Computed values

We ran PET-MAD-S 1.6+D3(BJ) (machine-learned potential) on Al4GeO8 (space group C2/m) and found that its cell volume (Z = 2) is 255.1 Å³.
When RbThTeF₃ (space group #156) is calculated with r²SCAN, the cell volume is 130.5 Å³ and the number of atoms in the cell is 6.
When Al (space group #225) is calculated with PBEsol, the cell volume (4 atoms) is 64.76 Å³ and the volume per atom is 16.19 Å³.
When Ag2CdSiS2Se2 (space group Fmm2) is calculated with PET-OMAD-S (machine-learned potential), the cell volume (Z = 4) is 742.1 Å³.
When CaGeF6 (space group P42/mcm) is calculated with r²SCAN, the cell volume (16 atoms) is 193.4 Å³.
We ran AM05 on Sc3GaN4 (space group R-3m) and found that its cell volume (hexagonal axes, 24 atoms) is 257.6 Å³.
When Rb2PtI6 (space group Fm-3m) is calculated with r2SCAN+rVV10, the cell volume (Z = 4) is 1405 Å³.
We ran PET-OMat-S (machine-learned potential) on Nb₆FeAl₂ (space group #189) and found that its cell volume (Z = 1) is 153.9 Å³.
We ran r²SCAN on BaGa₂O₄ (space group #173) and found that its cell volume is 661.5 Å³ and its number of atoms in the cell is 42.
When TiZn (space group R-3m) is calculated with AM05, the cell volume (hexagonal axes, Z = 3) is 90.53 Å³.
When Ge3ZrPtS7 (space group I4mm) is calculated with MACE-MPA-0 (machine-learned potential), the cell volume is 561.1 Å³ and the number of formula units Z is 2.
When IrCoCu₂Al₆ (space group #156) is calculated with MACE-MPA-0 (machine-learned potential), the cell volume (Z = 1) is 148.0 Å³ and the volume per atom is 14.80 Å³.
We ran TPSS on BaPtGe (space group #187) and found that its cell volume is 79.47 Å³ and its number of atoms in the cell is 3.
When NaNdO2 (space group R-3m) is calculated with r²SCAN, the cell volume (hexagonal axes, Z = 3) is 183.5 Å³ and the volume per atom is 15.29 Å³.
We ran EAM (force field) on PtAu (space group P-6m2) and found that its cell volume (Z = 1) is 32.18 Å³ and its volume per atom is 16.09 Å³.
When TiGeSi₂N₄O₂ (space group #1) is calculated with MACE-MPA-0 (machine-learned potential), the cell volume is 134.9 Å³, the number of formula units Z is 1 and the volume per atom is 13.49 Å³.
We ran PET-OMat-S (machine-learned potential) on Sn₂Ge₃Se₂TeS₂ (space group #8) and found that its cell volume is 514.1 Å³, its number of formula units Z is 2 and its volume per atom is 25.70 Å³.
When CaTm2Ru2 (space group I4/mmm) is calculated with r²SCAN, the cell volume is 216.5 Å³, the number of formula units Z is 2 and the volume per atom is 21.65 Å³.
When ZnSnCl₆ (space group #148) is calculated with PET-MAD-S 1.6+D3(BJ) (machine-learned potential), the cell volume (hexagonal axes, Z = 3) is 537.1 Å³ and the volume per atom is 22.38 Å³.
When Y₃Zr₂TaN₆ (space group #12) is calculated with r²SCAN, the cell volume (Z = 2) is 307.0 Å³.
When Au₄InSn₂Sb (space group #25) is calculated with r2SCAN+rVV10, the cell volume is 172.7 Å³ and the number of formula units Z is 1.
We ran rVV10 on PtS6F2 (space group C2/m) and found that its cell volume (18 atoms) is 364.7 Å³.
When LiCuO (space group #139) is calculated with r²SCAN, the cell volume is 269.3 Å³, the number of atoms in the cell is 24 and the volume per atom is 11.22 Å³.
We ran optB88-vdW on BaSrZrTiO₆ (space group #216) and found that its cell volume is 541.6 Å³ and its number of formula units Z is 4.